Computed values

Task: estimate the r²SCAN+rVV10 with HSE06 band edges result for a strontium-on-antimony antisite in FS2SbSr in P-1, no. 2 (site 2i at 0.27 0.6 0.63).
Answer: charge-state transition level (1-/1+) referenced to the VBM 1.26 eV and charge-state transition level (1-/1+) under the CBM 0.80 eV

Q: What does r²SCAN with HSE06 band edges give for oxygen-site fluorine in barium tetragermanate-type BaO9Si4 in P321, no. 150 (site 6g at 0.26 0.74 0.68)?
A: The charge-state transition level (1-/1+) referenced to the VBM is 5.07 eV and the charge-state transition level (1-/1+) under the CBM is 1.38 eV.